DFT results

| Compound | Space group | System | lab value | Method | Remark | Result |
|---|---|---|---|---|---|---|
| AgIn2AsSe2 | No. 119 | - | - | r2SCAN+rVV10 | - | ΔHf -0.44 eV atom⁻¹ |
| Cu2SiSe3 | No. 9 | (010) plane strained biaxially by -0.8% | - | HSE06 hybrid DFT | - | conduction-band effective mass 0.16 m₀ |
| EuHAsO4 | No. 13 | - | - | r2SCAN meta-GGA | - | on-site magnetic moment m_Eu 6.76 μB |
| Ba5Pu2O12 | No. 2 | - | - | r2SCAN+U | - | net magnetization 0.00 μ_B/atom |
| AgAlTe2 | No. 115 | - | - | DFT (PBEsol) | - | ΔHf -0.27 eV atom⁻¹ |
| KNaAmTaO5 | No. 129 | - | - | r2SCAN meta-GGA | - | number of 3p electrons per potassium atom in filled states 6.0; VBM-referenced center of mass of the occupied K 3p partial DOS -14.58 eV; number of 6d electrons per americium atom in filled states 1.1; VBM-referenced center of mass of the occupied Am 6d partial DOS -4.66 eV; number of 5f electrons per americium atom in filled states 6.3; VBM-referenced center of mass of the occupied Am 5f partial DOS -0.55 eV |
| TbMoO4F | No. 14 | at a temperature of 600 K | - | r2SCAN meta-GGA | - | a-axis lattice thermal conductivity 1.5 W/m-K; b-direction phonon thermal conductivity kph 1.3 W/m-K; κ_lat (c axis) 1.6 W/m-K |
| FeNi6(10-11) slab | No. 148 | 4.1 Å thick | - | HSE06 hybrid DFT | - | density of states within about 0.2 eV of the Fermi energy 0.251 states/eV per atom; maximum local spin moment 3.308 μB |
| SiBPN4 | No. 146 | - | - | r2SCAN meta-GGA | - | energy separation between the two highest valence bands 0.65 eV |
| YZr2Ga4 | No. 139 | - | - | r2SCAN meta-GGA | - | ρλ along the worst axis 19.6 ×10⁻¹⁶ Ω m² |
| AlPGeS | No. 156 | - | - | optB88-vdW | - | lowest optical phonon frequency at Γ (imaginary shown as negative) 81.42 cm^-1 |
| MgVF4 | No. 65 | - | - | r2SCAN+U | - | average on-site force constant of Mg 189 N/m; average on-site force constant of V 262 N/m; average on-site force constant of F 126 N/m |
| La2Pd3CuP4 | No. 115 | - | - | r2SCAN meta-GGA | - | spectral position of the reflectivity minimum 660 nm; reflectivity at the dip wavelength 37 % |
| cubic perovskite BaRuO3 | - | - | Curie temperature 60 K (cubic perovskite, synthesised at 18 GPa) | r2SCAN meta-GGA | - | magnetic ordering (Curie) temperature 462 K; mean-field ordering temperature 750 K; Curie–Weiss temperature 750 K; bandwidth of the spin-wave dispersion 519 meV |
| CsInI2 | No. 166 | - | - | r2SCAN+rVV10 | - | D_calc 4.30 g/cm^3; energy above the convex hull of competing phases 73 meV atom⁻¹; cohesive energy 2.67 eV atom⁻¹ |
| Sc3MnRh4 | No. 123 | - | - | r2SCAN + SOC | - | magnetocrystalline anisotropy K -0.49 MJ/m³; magneto-crystalline anisotropy energy E_MCA -0.39 meV per magnetic atom; spin-only magnetisation 0.43 T |
| Sr2BiSbO6 | No. 148 | - | - | N12 | - | hole conductivity effective mass (directional harmonic mean) 1.163 m₀ |
| PdGeTe4 | Cmc21 | - | - | r2SCAN+rVV10 | - | dNN(Pd–Ge) 2.43 Å; dNN(Ge–Te) 2.69 Å; dNN(Pd–Te) 2.74 Å; nearest-neighbour Te–Te distance 2.76 Å |
| K2AgTaS4 | No. 70 | conduction-band electrons | - | r2SCAN + SOC | - | peak relaxation-time-normalized power factor at 300 K 8.8 ×10¹⁰ W/(m K² s); peak relaxation-time-normalized power factor at 600 K 11 ×10¹⁰ W/(m K² s); peak relaxation-time-normalized power factor at 900 K 12 ×10¹⁰ W/(m K² s) |
| C13H15N5O2S | No. 2 | - | - | r2SCAN+rVV10 | - | cell volume per atom 9.5 Å³/atom |
| AuCrS4 | No. 10 | - | - | r2SCAN meta-GGA | - | single-crystal elastic constant C44 44.2 GPa; single-crystal elastic constant C55 30.4 GPa; single-crystal elastic constant C66 42.2 GPa; single-crystal elastic constant C15 3.8 GPa; single-crystal elastic constant C25 -20.2 GPa; single-crystal elastic constant C35 -10.9 GPa |
| Li3TiV2O6 | P-1 | - | - | r2SCAN meta-GGA | - | site-averaged V spin moment (incl. induced contributions) 2.14 μB |
| MgSe(100) [Fm-3m]/InGaP2(100) [P-4m2] [zincblende (110)] heterostructure | - | - | - | r2SCAN+rVV10 with HSE06 band edges | - | valence band offset Ev(MgSe) − Ev(InGaP2) -0.899 eV; conduction band offset Ec(MgSe) − Ec(InGaP2) -0.143 eV |
| MnTa2Te4 | C2/m | - | - | r2SCAN meta-GGA | metallic, and in good metals electrons carry most of the heat | bulk-to-shear modulus ratio 2.09; vl 3.43 km s⁻¹; sound velocity vT (shear mode) 1.85 km s⁻¹; average acoustic velocity 2.07 km s⁻¹; Debye temperature θD 211 K; minimum lattice thermal conductivity 0.47 W/m-K |